Calculated properties

## monoclinic HfZr<sub>3</sub>Pt<sub>4</sub>Al<sub>2</sub>Bi<sub>2</sub> (space group C2, monoclinic)
vdW-DF results
remark: doubtful: it includes the strain energy of another functional's geometry
energy of mixing from Zr2Pt2AlBi and Hf2Pt2AlBi in the I-42d structure: -0.448 meV/atom